Simulation summary

Bi3SbTe6 (space group #160) / PBE+D3(BJ) / conventional cell volume (hexagonal axes, Z = 3) 992.2 Å³
La4C2I5 (space group Immm) / r2SCAN+rVV10 / conventional cell volume 712.4 Å³ / number of atoms in the cell 22 / volume per atom 32.38 Å³
Cd (space group #225) / PET-MAD-S 1.6 (machine-learned potential) / conventional cell volume (4 atoms) 85.26 Å³
K4Ge(P2S6)2 (space group #15) / revPBE+D3 / conventional cell volume 2052 Å³ / number of atoms in the cell 84
CaGa2O4 (space group #227) / r2SCAN meta-GGA / conventional cell volume (56 atoms) 655.8 Å³
orthorhombic perovskite SrRuO3 / r2SCAN meta-GGA / conventional cell volume 242.6 Å³ / number of formula units Z 4
Au5Cu (space group #47) / DFT (PBEsol) / conventional cell volume (6 atoms) 96.49 Å³
KTl7U2O10 (space group #1) / r2SCAN meta-GGA / conventional cell volume (Z = 1) 396.0 Å³
Fe4Ir8In3Ga (space group #221) / DFT (PBEsol) / conventional cell volume 232.0 Å³ / number of atoms in the cell 16 / volume per atom 14.50 Å³
ScHfPt5 (space group P4/mmm) / r2SCAN meta-GGA / conventional cell volume 123.2 Å³ / number of atoms in the cell 7 / volume per atom 17.60 Å³
Ca5ZnO6 (space group #12) / HSE06 hybrid DFT / conventional cell volume 314.4 Å³ / number of atoms in the cell 24 / volume per atom 13.10 Å³
tetragonal Pt2Si / r2SCAN meta-GGA / conventional cell volume 92.70 Å³ / number of atoms in the cell 6 / volume per atom 15.45 Å³
Sc4SbTe2S2 (space group #12) / HSE06 hybrid DFT / conventional cell volume (18 atoms) 435.4 Å³ / volume per atom 24.19 Å³
Mg2Zn3SeTe4 (space group R3m) / PET-OMAD-S+D3(BJ) (machine-learned potential) / conventional cell volume (hexagonal axes) 827.5 Å³ / number of formula units Z 3
Mo5WIr4Ni2 (space group Cm) / DFT (PBEsol) / conventional cell volume (24 atoms) 338.5 Å³ / volume per atom 14.11 Å³
ScTiN (space group #62) / r2SCAN meta-GGA / conventional cell volume (12 atoms) 171.0 Å³